Ra3SrO4 (Cmmm) by r2SCAN+D4 -> lowest optical phonon at the zone centre (negative if imaginary) -58.05 cm⁻¹, mean electronic relative permittivity 3.890, long-wavelength refractive index (mean over directions) 1.972
NaLaTe2 (P-3m1) by PET-OMat-S (machine-learned potential) -> lowest optical phonon at the zone centre (negative if imaginary) 76.35 cm⁻¹, mean lattice thermal conductivity at 300 K 1.189 W/(m K), lattice thermal conductivity across the c axis at 300 K 1.505 W/(m K), lattice thermal conductivity along the c axis at 300 K 0.555 W/(m K), mean lattice thermal conductivity at 300 K with a single isotope of each element 1.193 W/(m K)
GeAsSe (No. 52), +2.25% uniaxial strain along [010] by rVV10 -> lowest optical phonon at the zone centre (negative if imaginary) 22.25 cm⁻¹
Ga6P2As3Sb (P-4m2), +3% biaxial strain in the (001) plane by GFN1-xTB (tight binding) -> lowest optical phonon at the zone centre (negative if imaginary) 35.77 cm⁻¹
AlB2-type hafnium diboride (No. 191), -1.5% uniaxial strain along [11-20] by rev-vdW-DF2 -> lowest optical phonon at the zone centre (negative if imaginary) 434.1 cm⁻¹
corundum-type divanadium trioxide, +1.6% uniaxial strain along [0001] by SevenNet-0 (machine-learned potential) -> lowest optical phonon at the zone centre (negative if imaginary) 99.23 cm⁻¹
WCu2 (I4/mmm) by PBEsol -> lowest optical phonon at the zone centre (negative if imaginary) 141.7 cm⁻¹
aluminum orthoniobate (No. 216) by r2SCAN -> lowest optical phonon at the zone centre (negative if imaginary) 43.05 cm⁻¹, mean electronic relative permittivity 2.224, long-wavelength refractive index (mean over directions) 1.491, birefringence (extraordinary less ordinary index) 0.000
Ti2Rh (I4/mmm), +0.5% biaxial strain in the (100) plane by HSE06 -> lowest optical phonon at the zone centre (negative if imaginary) 174.2 cm⁻¹
Pb₄O₂SBr₂ (No. 12) by MACE-MPA-0 (machine-learned potential) -> lowest optical phonon at the zone centre (negative if imaginary) 41.60 cm⁻¹
Zr₂Ir (No. 140) by PBEsol -> lowest optical phonon at the zone centre (negative if imaginary) 73.32 cm⁻¹
ordered ZnS₀.₈Se₀.₂ (No. 160) by HSE03 -> lowest optical phonon at the zone centre (negative if imaginary) 44.41 cm⁻¹
CdHgBe4S6 (P3m1) by r2SCAN -> lowest optical phonon at the zone centre (negative if imaginary) 19.36 cm⁻¹
Sr₄SbPBr₂ (No. 119), at 1 GPa by r2SCAN -> lowest optical phonon at the zone centre (negative if imaginary) 43.70 cm⁻¹, mean electronic relative permittivity 5.630, long-wavelength refractive index (mean over directions) 2.373
KInCl3 (R3), -1% biaxial strain in the (0001) plane by r2SCAN -> lowest optical phonon at the zone centre (negative if imaginary) 51.31 cm⁻¹, mean electronic relative permittivity 3.126, long-wavelength refractive index (mean over directions) 1.768
SnSi₂CGe₂ (No. 119) by r2SCAN -> lowest optical phonon at the zone centre (negative if imaginary) 61.55 cm⁻¹
Zn₃MoN₄ (No. 121) by HSE06 -> lowest optical phonon at the zone centre (negative if imaginary) 150.4 cm⁻¹
BaCu₂GeS₄ (No. 152), -0.8% biaxial strain in the (0001) plane by PBEsol -> lowest optical phonon at the zone centre (negative if imaginary) 47.82 cm⁻¹
SnVS₄ (No. 10) by r2SCAN+D3(BJ) -> lowest optical phonon at the zone centre (negative if imaginary) -216.2 cm⁻¹
ordered Mg₀.₅Zn₀.₅S₀.₇₅Te₀.₂₅ (No. 38), at 3 GPa by PET-OMat-S (machine-learned potential) -> lowest optical phonon at the zone centre (negative if imaginary) 40.70 cm⁻¹
MgZnAl (No. 74) by HSE06 -> lowest optical phonon at the zone centre (negative if imaginary) 75.34 cm⁻¹
ordered Sc₀.₂₅Ga₀.₂₅Al₀.₅N (No. 10) by PBEsol -> lowest optical phonon at the zone centre (negative if imaginary) 152.9 cm⁻¹, mean electronic relative permittivity 7.343, long-wavelength refractive index (mean over directions) 2.710
TiCu₂Al₂ (No. 139) by MACE-MPA-0 (machine-learned potential) -> lowest optical phonon at the zone centre (negative if imaginary) 111.1 cm⁻¹
SrSeS (No. 63) by LDA -> lowest optical phonon at the zone centre (negative if imaginary) -46.80 cm⁻¹